Computed values

tetragonal TiVCN [P4mm]
functional: PBEsol
lowest ω$_{opt}$(Γ) (< 0 if imaginary): 183.9 1/cm

C4H18Ca2Cl4O8 [P21/c]
functional: r2SCAN+rVV10
in-plane m$_{e}$*: 0.96 m₀
DOS effective mass m$_{d}$* of the conduction band: 0.85 m₀
electron effective density of states (Nc) at 300 K: 2e+19 per cm³
energy separation to the next conduction band: 0.00 eV
hole effective mass m$_{h}$*: 7.8 m₀
in-plane effective mass of holes: 14 m₀

amorphous silicon zirconium oxynitride (Zr/(Si+Zr) = 0.11, N/(N+O) = 0.45)
functional: r2SCAN
remark: a learned potential made the glass
ε$_{s}$: 7.751

monoclinic Hf$_{2}$ZrTaN$_{4}$ [P2/m]
functional: r2SCAN
unscreened Drude ħω_p: 7.82 eV
unscreened plasma energy (minimum over polarisation directions): 6.78 eV
lowest plasmon energy ħω_pl: 3.78 eV
above-plasmon transparency window width: 0.00 eV
Q$_{LSP}$ (−ε′/ε″) at 633 nm: 3.5
fraction of incident sunlight absorbed by an opaque specimen: 13 %

rhombohedral SrSnSe$_{2}$ [R$\bar{3}$m]
functional: r2SCAN+rVV10
lightest principal electron mass: 0.20 m₀
maximum directional electron effective mass: 0.71 m₀
conduction-band density of states effective mass: 0.28 m₀
vertical energy gap from the conduction band edge to the next band up: 1.17 eV
minimum energy separation to the next conduction band for states near the CBM: 1.09 eV
magnitude of the exchange splitting of the conduction band edge: 0.00 eV

rhombohedral ZnIn$_{2}$SnO$_{6}$ [R3]
functional: r2SCAN
P$_{sp}$: 91.9 μC/cm²
ferroelectric switching barrier (upper bound): 144 meV/atom
potential-well depth of the polar phase (upper limit): 66.3 meV/atom
upper limit of the intrinsic coercive field: 72.1 MV/cm
energy of the nonpolar reference structure relative to the polar phase: 66.3 meV/atom

Sc3Ru3SiP2 [P-62m]
functional: r2SCAN
resistivity × MFP, worst axis: 126 ×10⁻¹⁶ Ω m²

monoclinic MgMn$_{2}$V$_{4}$O$_{12}$ [C2]
functional: r2SCAN+U
DOS effective mass m$_{d}$* of the conduction band: 9.5 m₀
electron effective density of states (Nc) at 300 K: 7.3e+20 per cm³
energy of the next same-spin conduction band above the lowest conduction band: 0.06 eV
hole effective mass m$_{h}$*: 5.4 m₀
m$_{h}$* (DOS): 5.2 m₀
effective density of states in the valence band at 300 K: 2.9e+20 per cm³